DFT results

Sc2CsRbSe4 (P-6m2, no. 187) by DFT-r2SCAN → electron effective mass 0.65 electron masses
AuRbSeS2 (C2/c, no. 15) by r2SCAN+D4 → electron effective mass 0.57 electron masses
RbN3 (R-3m, no. 166) by DFT (LDA) → electron effective mass 0.91 electron masses
VMn5O8 (C2/m, no. 12) by r2SCAN+U → electron effective mass 7.10 electron masses
NpPb2Cl8 (C2/m, no. 12) by r2SCAN+rVV10 → electron effective mass 11.00 electron masses
GaIn7Se5S3 (Pm, no. 6), freestanding sheet, layer count 2 by HISS → electron effective mass 0.20 electron masses
Al6Ba4O12Te (I-43m, no. 217), same cell size and shape as Sr4Al6O12Te by DFT-HSE06 → electron effective mass 0.38 electron masses
ZrZn6O8 (Fm-3m, no. 225) by DFT-r2SCAN → electron effective mass 0.24 electron masses
C10H8N2S (P-1, no. 2) by r2SCAN+rVV10 → electron effective mass 3.40 electron masses
CdBeSi2As4 (I-4, no. 82) by DFT-r2SCAN (remark: doubtful) → electron effective mass 0.26 electron masses
TiScLa2S6 (P21/c, no. 14) by DFT-r2SCAN → electron effective mass 2.60 electron masses
RhCa3O6 (R-3, no. 148) by DFT-r2SCAN → electron effective mass 6.10 electron masses
Li2MnPoO6 (Pnn2) by DFT-r2SCAN → electron effective mass 2.30 electron masses
Pb5Zn3Se4Te4 (Cm, no. 8) by DFT-r2SCAN → electron effective mass 0.48 electron masses
AlNaSSe (R3m, no. 160) by PBEsol+SOC → electron effective mass 0.38 electron masses
Os2NBr8 (C2/m, no. 12) by r2SCAN+rVV10 → electron effective mass 3.70 electron masses
C2H6Br2S (P21/c, no. 14) by r2SCAN+rVV10 → electron effective mass 5.10 electron masses
RbTeSe (C2, no. 5) by r2SCAN+rVV10 → electron effective mass 0.51 electron masses
TiOF2 (P4/mmm) by DFT-r2SCAN → electron effective mass 1.60 electron masses
AuCs2I (Fm-3m, no. 225) by SCAN+rVV10 → electron effective mass 0.38 electron masses
ErTbRb2Te4 (P2/m, no. 10) by r2SCAN+rVV10 → electron effective mass 0.50 electron masses
FrLi3S2 (C2/m) by DFT-r2SCAN → electron effective mass 0.35 electron masses
KHI2 (R-3m, no. 166) by r2SCAN+D3(BJ) → electron effective mass 0.60 electron masses
HfMgF6 (C2/m, no. 12) by rev-vdW-DF2 → electron effective mass 0.58 electron masses
Rb6OTe2 (P-3m1, no. 164) by r2SCAN+rVV10 → electron effective mass 0.33 electron masses
CuI (P3m1, no. 156) by r2SCAN+rVV10 → electron effective mass 0.25 electron masses; vs measured: CuI (F-43m): electron mass = 0.33 m_e (weighted average over directions)
RuYNaH6 (F-43m, no. 216) by N12 → electron effective mass 0.65 electron masses
TlKI2 (R3m, no. 160) by DFT-PBEsol → electron effective mass 0.34 electron masses
PbIn2MgCl6 (R3, no. 146) by WC (remark: doubtful) → electron effective mass 0.65 electron masses
TlNa2CsF6 (R3, no. 146) by DFT-r2SCAN → electron effective mass 0.90 electron masses
PdF5 (C2/c, no. 15) by r2SCAN+rVV10 → electron effective mass 5.70 electron masses
SnSO4 (P-1, no. 2) by r2SCAN+rVV10 → electron effective mass 1.80 electron masses